LiCeTiO4 [P4/nmm] by r2SCAN+U -> distance between the nearest titanium and oxygen atoms 1.78 Å, distance between the nearest lithium and oxygen atoms 2.00 Å, distance between the nearest cerium and oxygen atoms 2.35 Å
Ga₈Ni₄Mg [I4/mmm, No. 139] by r2SCAN -> distance between the nearest nickel and gallium atoms 2.47 Å, distance between the nearest magnesium and gallium atoms 2.82 Å
CuCs₂BrCl₃ [I4mm, No. 107] by r2SCAN+U+rVV10 -> distance between the nearest copper and chlorine atoms 2.28 Å, distance between the nearest copper and bromine atoms 2.44 Å, distance between the nearest cesium and chlorine atoms 3.41 Å
Ga₅Mn [I4/mcm, No. 140] by r2SCAN -> distance between the nearest manganese and gallium atoms 2.44 Å
Ir₈Rh₂Co [C2/m, No. 12] by r2SCAN -> Ir–Ir nearest-neighbor distance 2.66 Å, distance between the nearest cobalt and iridium atoms 2.68 Å, distance between the nearest rhodium and iridium atoms 2.69 Å
Rb(HF)(H2PO4) [Pna21] by r2SCAN -> distance between the nearest hydrogen and fluorine atoms 1.01 Å, distance between the nearest hydrogen and oxygen atoms 1.02 Å, distance between the nearest phosphorus and oxygen atoms 1.50 Å, distance between the nearest rubidium and fluorine atoms 2.82 Å
Fe2CoPd5 [Pbam] by r2SCAN -> distance between the nearest iron and palladium atoms 2.61 Å, distance between the nearest cobalt and palladium atoms 2.64 Å
K2Mn3(SO4)3(OH)2·2H2O [Cmc21] by r2SCAN+U -> distance between the nearest hydrogen and oxygen atoms 0.97 Å, distance between the nearest sulfur and oxygen atoms 1.47 Å, distance between the nearest manganese and oxygen atoms 2.12 Å, distance between the nearest potassium and oxygen atoms 2.85 Å
TiPuF₇ [P2₁, No. 4] by r2SCAN+U -> distance between the nearest titanium and fluorine atoms 1.85 Å, distance between the nearest plutonium and fluorine atoms 2.28 Å
AlTaGe [F222, No. 22] by r2SCAN -> distance between the nearest aluminum and germanium atoms 2.66 Å, distance between the nearest tantalum and aluminum atoms 2.67 Å, distance between the nearest tantalum and germanium atoms 2.67 Å
Y₂Ba₃O₅Br₂ [I4/mmm, No. 139] by r2SCAN -> distance between the nearest yttrium and oxygen atoms 2.12 Å, distance between the nearest barium and oxygen atoms 2.75 Å, distance between the nearest yttrium and bromine atoms 3.16 Å
Ga₂Ag₄Mg [I4/mmm, No. 139] by r2SCAN -> Ga–Ga nearest-neighbor distance 2.65 Å, Ag–Ag nearest-neighbor distance 2.77 Å, distance between the nearest magnesium and silver atoms 2.89 Å
In₃Se₄ [C2/m, No. 12] by r2SCAN+rVV10 -> distance between the nearest indium and selenium atoms 2.69 Å
PbFr₂Cl₄ [I4/mmm, No. 139] by r2SCAN+rVV10 -> distance between the nearest lead and chlorine atoms 2.80 Å, distance between the nearest francium and chlorine atoms 3.45 Å
ZnPtGe [F4̄3m, No. 216] by r2SCAN -> distance between the nearest platinum and germanium atoms 2.56 Å, distance between the nearest platinum and zinc atoms 2.56 Å
GaZr₂ [P6̄2m, No. 189] by r2SCAN -> distance between the nearest zirconium and gallium atoms 2.75 Å
PuLaCs₂O₆ [Fm3̄m, No. 225] by r2SCAN+U -> distance between the nearest plutonium and oxygen atoms 2.02 Å, distance between the nearest lanthanum and oxygen atoms 2.45 Å, distance between the nearest cesium and oxygen atoms 3.17 Å
MnYBaS₄ [P1̄, No. 2] by r2SCAN -> distance between the nearest manganese and sulfur atoms 2.23 Å, distance between the nearest yttrium and sulfur atoms 2.74 Å, distance between the nearest barium and sulfur atoms 3.05 Å
VCrAlC [P-3m1] by r2SCAN -> distance between the nearest chromium and carbon atoms 1.98 Å, distance between the nearest vanadium and carbon atoms 2.01 Å, distance between the nearest chromium and aluminum atoms 2.69 Å
UIn₃Y₃Se₈ [R3̄m, No. 166] by r2SCAN+rVV10 -> distance between the nearest uranium and selenium atoms 2.85 Å, distance between the nearest yttrium and selenium atoms 2.86 Å, distance between the nearest indium and selenium atoms 3.25 Å
UCe₂N₃ [Immm, No. 71] by r2SCAN -> distance between the nearest uranium and nitrogen atoms 2.35 Å, distance between the nearest cerium and nitrogen atoms 2.51 Å
V₅Ti₃MgO₁₆ [P1, No. 1] by r2SCAN+U -> distance between the nearest vanadium and oxygen atoms 1.75 Å, distance between the nearest titanium and oxygen atoms 1.82 Å, distance between the nearest magnesium and oxygen atoms 1.94 Å
WPd5Pt6 [Immm] by r2SCAN -> distance between the nearest palladium and platinum atoms 2.71 Å, distance between the nearest tungsten and platinum atoms 2.72 Å, Pd–Pd nearest-neighbor distance 2.75 Å
Pd₂ScLi [P4/mmm, No. 123] by r2SCAN -> distance between the nearest lithium and palladium atoms 2.70 Å, distance between the nearest scandium and palladium atoms 2.77 Å